At the r²SCAN level, NiAs-type CuSn (P63/mmc) shows a bulk modulus of 90 GPa.
At the r²SCAN level, SrYZn2Ga2 (P-3m1) shows a shear modulus of 42.0 GPa, a Young's modulus of 101 GPa, a Poisson ratio of 0.20, a density of 5.53 g/cm³, a hydrostatic bulk modulus of 54.9 GPa and a universal anisotropy index of 0.70.
According to r²SCAN, AlRhO2 (P6_3/mmc) has a net moment of 0.09 μB per atom.
According to r²SCAN, Ca2Pd4Sn3Sb (P-4m2) has a nearest neighbours (Pd–Sn) of 2.61 Å, a nearest neighbours (Pd–Sb) of 2.70 Å and a nearest neighbours (Ca–Pd) of 3.47 Å.
According to r²SCAN, Ag5Se2F2 (C2/m) has an elastic constant (C46) of 2.0 GPa.
At the GGA-PBEsol level, W substituting for Ta in Ba2CoTaO6 (Fm-3m) (1 in 4) shows a lattice constant a of 8.026 Å, a mean distance from the doped site to its 6 nearest neighbours of 1.927 Å and a change in volume per atom of 5.141 %.
According to r²SCAN, Ca3Ag2Sn4 (C2/m) has a states at the Fermi level of 0.37 per eV per atom.
According to r²SCAN, Y3Si5/Si(110), with Al segregated at the interface has an interface energy of 0.91 J/m².
According to HSE, Ga2TeSeS (Cc) has a calculated least direct gap of 1.40 eV, a calculated band gap with spin-orbit coupling of 1.31 eV and a calculated least direct gap with spin-orbit coupling of 1.36 eV.
According to r²SCAN, Zr3PtAu2Al3 (P-62m) has a mean Bader basin volume (Zr) of 14.4 Å³, a mean Bader basin volume (Pt) of 33.7 Å³, a mean Bader basin volume (Au) of 30.7 Å³ and a mean Bader basin volume (Al) of 8.6 Å³.
According to LAK, SnVSe2Te2 (P3m1) has a density of states within about 0.2 eV of the Fermi level of 0.401 states/eV per atom, a spin polarisation near the Fermi level of 24.97 % and a largest spin moment on one atom of 1.288 μB.
At the r²SCAN with HSE06 band edges level, a native F interstitial (F_i) in ScF3 (Pm-3m) shows an emission width at 300 K (electron capture at charge 0) of 1.11 eV.
According to HSE, BeCu2Cl4 (I-42m) (at 4 GPa) has a calculated band gap of 4.15 eV.
At the r²SCAN with HSE06 band edges level, a La-on-Ca substitution (LaCa) in orthorhombic perovskite CaTiO3 (remark: further charges may be stable; By its imaginary polar vibration the perfect crystal would distort at 0 K, and these numbers are for the undistorted form) shows a transition level above valence band (+1/0) of 3.92 eV and a transition level below conduction band (+1/0) of 0.00 eV.
At the r²SCAN+U level, NaMnPuCl6 (P-31c) shows an energy of formation of -2.08 eV per atom.
According to r²SCAN+U+rVV10, Cd5MnCl12 (C2/m) has a mean spins with what they induce (Mn) of 5 μB.
According to r²SCAN, Rb16K7SrRh8Cl48 (Cm) has an energy of formation of -1.74 eV per atom.
According to HSE, Pd4BBi (C2/c) has a calculated band gap of 0.00 eV.
According to r²SCAN, Fe4Co (Fmmm) has a net moment of 2.50 μB per atom.
At the r²SCAN+rVV10 level, CrNbS5 (P2_1/m) shows a magnetisation of 0.24 T and a spin polarisation at Fermi level of 54 %.
At the MS-B86bl level, PdAuAgIn (Pmmm) shows an energy of formation of -0.29 eV per atom.
At the r²SCAN+rVV10 with HSE06 band edges level, a Co-on-Zn substitution (CoZn) in Ag2ZnSiTe4 (I-4) shows a zero phonon line (hole capture at charge -1) of 1.05 eV, a relaxation energy (hole capture at charge -1) of 0.13 eV, a mean phonon energy (hole capture at charge -1) of 18 meV, a lower bound on the Huang Rhys factor (hole capture at charge -1) of 7.0, a classical barrier to nonradiative capture (hole capture at charge -1) of 1.69 eV and an emission peak if radiative (hole capture at charge -1) of 0.93 eV.
According to HSE, Mg3Si2As4 (C2/c) has a calculated band gap of 1.19 eV.
According to r²SCAN+U and HSE06, FeIn2SbO7 (Imma) has an electronic permittivity of 4.58, an ionic permittivity of 22.1, a refractive index of 2.14, a birefringence of 0.015, a reflectance below the gap of 0.132 and an electronic polarisability of 16.6 Å³ per formula unit.